Simulation summary

Formula & Space group & System & Functional & Result \\
\hline
La2Au4Ga3Sb & P-4m2 & 121Sb Mössbauer spectrum & DFT (r2SCAN) & Sb isomer shift relative to InSb -0.42 mm/s; antimony nuclear quadrupole coupling e²Qq 4.36 mm/s; principal component of the electric field gradient at the antimony site -9.95 ×10²¹ V/m²; antimony electric field gradient (EFG) asymmetry parameter 0.00 \\
Ba3Hf2O7 & I4/mmm & at 600 K & DFT (r2SCAN) & cutoff frequency for 50% of the phonon heat transport 60 cm-1; cutoff frequency for 90% of the phonon heat transport 313 cm-1 \\
Sc$_{2}$FeIn$_{8}$ & P4/mmm & - & DFT (r2SCAN) & volume 22.0 A^3/atom \\
ordered Rb$_{0.5}$K$_{0.5}$GaF$_{4}$ & I$\bar{4}$ & - & DFT (r2SCAN) & electron effective mass m$_{n}$* (density of states) 0.63 m₀; effective density of states for electrons at T = 300 K 1.3e+19 cm^-3; splitting between the lowest and second-lowest conduction bands 2.63 eV; hole eff. mass 46 m₀; hole DOS effective mass 31 m₀; N$_{V}$ (300 K) 4.4e+21 cm^-3 \\